First-principles data

[r2SCAN+rVV10] K2TcI2Br4 (C2/m): number of 3p electrons per potassium atom in filled states = 6.0, K 3p-band center vs. VBM (occupied states) = -12.51 eV, number of 4d electrons per technetium atom in filled states = 5.4, Tc 4d-band center vs. VBM (occupied states) = -2.64 eV, number of 5p electrons per iodine atom in filled states = 5.4, I 5p-band center vs. VBM (occupied states) = -1.12 eV